Ti3Si [I-4, #82] | r2SCAN | Ti 3d orbital occupancy per atom 2.9 | band center ε_3d − E_F of occupied Ti states -1.16 eV | Si 3p orbital occupancy per atom 3.3 | band center ε_3p − E_F of occupied Si states -2.84 eV